Hg2GeSe4 in I-4, No. 82 was studied in r2SCAN with spin–orbit coupling (remark: The undoped crystal's own electrons and holes change the coefficient by 10 μV/K or more up to 10¹⁹ per cm³ at 900 K, and the second set's often at heavier doping and lower temperature too. Those values hang on the gap, and on giving electrons and holes the same relaxation time. r2SCAN usually makes a gap too narrow. HSE06 gives these bands a gap of 1.14 eV), where its intrinsic electrical conductivity in the a direction divided by the relaxation time at 600 K equals 0.0041 ×10¹⁸ per Ω m s, its intrinsic electrical conductivity in the a direction divided by the relaxation time at 900 K equals 0.080 ×10¹⁸ per Ω m s, its undoped electrical conductivity over relaxation time along the c axis at 600 K equals 0.0036 ×10¹⁸ per Ω m s and its undoped electrical conductivity over relaxation time along the c axis at 900 K equals 0.069 ×10¹⁸ per Ω m s.
Y4RhPt3 in Pmm2, No. 25 was studied in r²SCAN, where its number of 4d electrons per yttrium atom in filled states equals 1.9, its mean energy of the filled yttrium 4d states measured from the Fermi level equals -2.65 eV, its number of 4d electrons per rhodium atom in filled states equals 8.5, its mean energy of the filled rhodium 4d states measured from the Fermi level equals -2.14 eV, its number of 5d electrons per platinum atom in filled states equals 9.0 and its mean energy of the filled platinum 5d states measured from the Fermi level equals -3.48 eV.
Within PBE0, the Zn–Al complex (ZnSn–AlSn) in rutile SnO2 in P42/mnm, No. 136 (remark: the host may rearrange around Al_Sn–Zn_Sn(-1)) is found to have a double acceptor level (1-/2-) above E_v of 2.09 eV.
arsenopyrite-type IrN2 was studied in GW (G0W0@r2SCAN), where its calculated largest eigenvalue gap in the neighborhood of the Fermi level equals 0.870 eV and its calculated electronic gap between occupied and empty levels equals 0.870 eV.
Within r²SCAN, Ba2Pd(PO4)2(11-1) in C2/m, No. 12 (O-terminated, with P, O, O, O and Ba beneath) is found to have an energy of occupied surface states above the valence band maximum of 0.64 eV and a direction-averaged surface stress (tensile positive) of 0.2 N/m.
Ca4Rh2Ag in I4/mmm was studied in r²SCAN, where its modulus of rigidity (G) equals 23.3 GPa, its Young's modulus E equals 60.8 GPa, its Poisson's ratio equals 0.30, its volumetric mass density equals 4.63 g/cm³, its bulk modulus (K) equals 51.3 GPa and its elastic anisotropy (universal index) equals 0.47.
Cu4Zn3Ga in P4/mmm, No. 123 was studied in r2SCAN, from the optical spectrum, where its free-carrier plasma energy equals 9.03 eV.
Within HISS, Pt2CuZn in P4/mmm, No. 123 (remark: without LO-TO splitting) is found to have a highest optical phonon frequency at Γ of 219 cm-1.
Within r²SCAN, PbB12H12 in P31c, No. 159 is found to have a cell volume per atom of 9.9 Å³ per atom.
Within HSE06 with spin–orbit coupling, holes in C7H6CuIN4 in C2, No. 5 (remark: The holes are so heavy that they may hop rather than move in bands, which the calculation assumes) is found to have a Seebeck coefficient (1e+18 cm⁻³ doping, 600 K) of 731 μV/K, a Seebeck coefficient (1e+19 cm⁻³ doping, 600 K) of 533 μV/K, a Seebeck coefficient (1e+20 cm⁻³ doping, 600 K) of 334 μV/K and a Seebeck coefficient (1e+21 cm⁻³ doping, 600 K) of 136 μV/K.
Lu2MoFe3 in R-3m (double counting: fixed, bands: r2scan, kelvin: 600) was studied in r2SCAN+DMFT at 600 K with a fixed double counting, where its relative DMFT spectral weight of the magnetic ions at the poorer gap edge (taken as 0 for no gap or a gap set by a wide band) equals 0.00 %.
glassy Fe–Zr–C (74 at.% Fe, 17 at.% Zr and 9 at.% C) was studied in r²SCAN (remark: a learned potential made the glass), where its specific heat capacity in the harmonic approximation at 100 K equals 0.230 J g⁻¹ K⁻¹, its specific heat capacity in the harmonic approximation at 150 K equals 0.308 J g⁻¹ K⁻¹, its specific heat capacity in the harmonic approximation at 200 K equals 0.349 J g⁻¹ K⁻¹, its specific heat capacity in the harmonic approximation at 250 K equals 0.374 J g⁻¹ K⁻¹, its specific heat capacity in the harmonic approximation at 300 K equals 0.389 J g⁻¹ K⁻¹ and its specific heat capacity in the harmonic approximation at 400 K equals 0.405 J g⁻¹ K⁻¹.